First-principles data

Compound & Space group & Method & Electronic density of states at the Fermi level N(EF) [per eV per atom] \\
\hline
CaRh2Sn & P4/mmm & r2SCAN & 0.21 \\
LaAgPb & P63mc & r2SCAN & 0.074 \\
ZrNiIr2 & P4/mmm & r2SCAN & 0.70 \\
ErRhIn & P-62m & r2SCAN & 0.57 \\
Y5PdAu4 & P4/mmm & r2SCAN & 0.55 \\
ScVRu2 & P4/mmm & r2SCAN & 0.29 \\
La4S7 & I-42m & r2SCAN & 0.091 \\
Sc2CuIn & Fm-3m & r2SCAN & 0.59 \\
ScMg3Zn8 & P3m1 & r2SCAN & 0.31 \\
YbPtZn & Pnma & r2SCAN & 0.65 \\
CuZnGa3 & P-1 & r2SCAN & 0.22 \\
Sr5Ag2Bi5 & C2/m & r2SCAN+rVV10 & 0.34 \\
MgCu2 & Fd-3m & r2SCAN & 0.39 \\
ScHfCo2Al4 & Amm2 & r2SCAN & 0.60 \\
Sr3RhZn2 & Pnma & r2SCAN & 0.57 \\
Ta5GaGe2 & I4/mcm & r2SCAN & 0.17 \\
Chevrel-phase CeMo6Se8 & - & r2SCAN & 0.52 \\
La3Pd4Sn4 & Immm & r2SCAN & 0.62 \\
Ti4CN3 & Pm-3m & r2SCAN & 0.36 \\
La5Zn2Sn5 & C2/m & r2SCAN & 0.51 \\
CaAgSi2 & Cmcm & r2SCAN & 0.22 \\
Mg5Hg3 & P63/mcm & r2SCAN & 0.26 \\
BaAgAs & P-6m2 & r2SCAN+rVV10 & 0.004 \\
CuAg2Au9 & P4/mmm & r2SCAN & 0.27 \\
LaPt3Al2 & Cmcm & r2SCAN & 0.51 \\
MnAu4Zn & C2/m & r2SCAN & 0.30 \\
V3MoSe8 & Pm & r2SCAN+rVV10 & 0.12 \\
NiIr2O6 & P42/mnm & r2SCAN+U & 0.29 \\
EuAl4 & I4/mmm & r2SCAN & 0.31 \\
YMgPtAg & F-43m & r2SCAN & 0.60 \\
TiCoPdGa & F-43m & r2SCAN & 0.38 \\
La3As2 & R-3m & r2SCAN+rVV10 & 0.33 \\